| Compound | Symmetry | System | Functional | Remark | Result |
|---|---|---|---|---|---|
| SrB2S4 | P21/c | Sr vacancy | r2SCAN with HSE06 band edges | - | E(0/2+) - E_VBM 0.51 eV; E_CBM - E(0/2+) 3.31 eV; E(2-/-) - E_VBM 1.09 eV; E_CBM - E(2-/-) 2.73 eV |
| 3C-SiC | F-43m | Be on Si's site | r2SCAN, against HSE06's band edges | - | defect emission peak energy 1.14 eV; classical carrier capture barrier ΔEb 1.10 eV |
| Y₅RhPd₂ | Pbam | - | r²SCAN | - | maximum ρλ over the transport axes 36.1 ×10⁻¹⁶ Ω m² |
| BiInSn2Te5 | Cmc21 | - | r²SCAN | - | r2SCAN band gap without spin-orbit coupling 0.99 eV |
| SrAg2GeSe4 | I222 | electrons | HSE06+SOC | - | Seebeck coefficient at room temperature and a carrier concentration of 1e+18 cm⁻³ -375 uV/K; Seebeck coefficient at room temperature and a carrier concentration of 1e+19 cm⁻³ -197 uV/K; Seebeck coefficient at room temperature and a carrier concentration of 1e+20 cm⁻³ -69 uV/K; Seebeck coefficient at room temperature and a carrier concentration of 1e+21 cm⁻³ -46 uV/K |
| CaZnOSe | P6₃mc | - | r²SCAN | - | calculated VBM–CBM gap 2.73 eV |
| BaCoAuP | P4/nmm | - | r2SCAN+SOC | - | Co orbital moment for magnetization along the a axis 0.011 μ_B |
| Hf₃Ti₂Al₄ | C2/m | - | r²SCAN | - | L* 77; CIELAB a* 1; b* -1; CIELAB chroma C* 1 |
| CuInSn₆ | R3̄ | uniaxial [11̄00] strain of -1.2% | PBEsol | - | calculated VBM–CBM gap 0.00 eV |
| ordered In₀.₂₅Ga₀.₇₅N | Cm | N self-interstitial | r2SCAN with HSE06 band edges | - | E_CBM - E(+/2+) 1.87 eV; E(0/+) - E_VBM 1.75 eV; E_CBM - E(0/+) 0.44 eV |
| RbNCl | P2₁/c | - | r2SCAN+rVV10 | - | ΔHf -1.48 eV atom⁻¹ |
| CaMnO3 | Pnma | (001) surface, ending in 2 O over O | r2SCAN+U | - | out-of-plane displacement of outer oxygen atoms (positive away from the slab centre) -0.15 Å |
| YScInN₃ | Imm2 | - | r²SCAN | without LO-TO splitting | highest Γ-point phonon frequency 543 1/cm |
| Rb4OSe | Fddd | - | r2SCAN+rVV10 shifted to the HSE06 gap | - | n (E ∥ a, λ = 589 nm) 1.91; refractive index along the b axis at 589 nm 1.88; n (E ∥ c, λ = 589 nm) 1.90 |
| C11H12F2O4 | C2 | - | r2SCAN+rVV10 | - | elastic shear modulus 7.3 GPa; tensile modulus 18.6 GPa; Poisson's ratio 0.28; calculated density 1.61 g cm⁻³; bulk modulus (K) 14.3 GPa; universal anisotropic index 0.66 |
| BaSc2Si3O10 | P21/m | Ba vacancy | HSE06 | further charges may be stable | E_CBM - E(+/2+) 5.89 eV; E_CBM - E(0/+) 5.82 eV; E(2-/0) - E_VBM 1.29 eV; E_CBM - E(2-/0) 5.54 eV |
| CaAgSn₂S₄ | P2/m | - | r²SCAN | - | Ag 4d PDOS at EF (states/eV/Ag atom) 0.080; Ca 3d PDOS at EF (states/eV/Ca atom) 0.062; Sn 5s PDOS at EF (states/eV/Sn atom) 0.25; Sn 5p PDOS at EF (states/eV/Sn atom) 0.023; S 3p PDOS at EF (states/eV/S atom) 0.25 |
| La₆Se₅ | C2/m | - | r2SCAN+rVV10 | - | ΔHf -2.02 eV atom⁻¹ |
| ThNCl | P4/nmm | p-type carriers | r2SCAN+SOC | - | highest power factor normalised by the relaxation time at room temperature 34 ×10¹⁰ W/(m K² s); highest power factor normalised by the relaxation time at 600 K 62 ×10¹⁰ W/(m K² s); highest power factor normalised by the relaxation time at 900 K 78 ×10¹⁰ W/(m K² s) |
| Y₃CuGeS₇ | P6₃ | p-type carriers | HSE06+SOC | - | Seebeck coefficient at 900 K and a carrier concentration of 1e+18 cm⁻³ 705 uV/K; Seebeck coefficient at 900 K and a carrier concentration of 1e+19 cm⁻³ 506 uV/K; Seebeck coefficient at 900 K and a carrier concentration of 1e+20 cm⁻³ 310 uV/K; Seebeck coefficient at 900 K and a carrier concentration of 1e+21 cm⁻³ 122 uV/K |
| Zr₂TaSn | Cmcm | - | PBEsol | without LO-TO splitting | highest Γ-point phonon frequency 234 1/cm |
| YHf₃N₄ | P6₃/mmc | (101̄1) surface | r²SCAN | - | surface formation energy 2.09 J/m^2 |
| ZnC₄N₂H₄I₂ | P2₁/m | - | r2SCAN+rVV10 | - | energy separation ΔE to the next valence band 0.00 eV |
| NaBC | P6̄m2 | - | HSE06 | - | calculated VBM–CBM gap 0.92 eV |